According to r2SCAN, Zn3CaO4 [Amm2, no. 38] has a volume of the conventional unit cell of 200.0 Å³, a number of formula units Z of 2 and a volume per atom of 12.50 Å³.

At the PBEsol level, AlInSc4N6 [C2/m, no. 12] shows a volume of the conventional unit cell (Z = 2) of 262.5 Å³.

According to r2SCAN, YCsGeS4 [P21, no. 4] has a volume of the conventional unit cell (14 atoms) of 392.1 Å³.

At the r2SCAN level, Li4Ga3H16B [Pm, no. 6] shows a volume of the conventional unit cell of 244.1 Å³ and a number of atoms in the cell of 24.

At the r2SCAN level, PtPdTi6 [Pm-3, no. 200] shows a volume of the conventional unit cell (Z = 1) of 128.3 Å³.

At the WC level, CdSr2H6 [I4/mmm, no. 139] shows a volume of the conventional unit cell of 223.8 Å³ and a number of atoms in the cell of 18.

According to PBEsol, SnCSi10 [C222, no. 21] has a volume of the conventional unit cell (24 atoms) of 452.2 Å³.

According to SevenNet-0 (machine-learned potential), Zn4S2SeTe [I-4, no. 82] has a volume of the conventional unit cell (16 atoms) of 372.0 Å³ and a volume per atom of 23.25 Å³.

According to HSE06, Mo2W3Ta2 [R-3m, no. 166] has a volume of the conventional unit cell (hexagonal axes) of 340.0 Å³ and a number of formula units Z of 3.

At the r²SCAN+rVV10 level, Ir7Mn [Fm-3m, no. 225] shows a volume of the conventional unit cell of 447.4 Å³, a number of formula units Z of 4 and a volume per atom of 13.98 Å³.

At the r2SCAN level, Zn2SrO3 [Immm, no. 71] shows a volume of the conventional unit cell (12 atoms) of 147.7 Å³.

According to PET-OMAD-S (machine-learned potential), Zn4MgO5 [I4/mmm, no. 139] has a volume of the conventional unit cell of 192.9 Å³ and a number of atoms in the cell of 20.

According to r²SCAN+rVV10, Pt2TeSe4 [C2/m] has a volume of the conventional unit cell (42 atoms) of 952.6 Å³.

According to r²SCAN+rVV10, SnCoNiCuS4 [Cm, no. 8] has a volume of the conventional unit cell of 2138 Å³ and a number of atoms in the cell of 128.

At the PBEsol level, Ni2ScSi2 [Fmmm, no. 69] shows a volume of the conventional unit cell of 271.2 Å³ and a number of atoms in the cell of 20.

According to MS2, SnRhZrLi [F-43m, no. 216] has a volume of the conventional unit cell of 264.4 Å³, a number of atoms in the cell of 16 and a volume per atom of 16.53 Å³.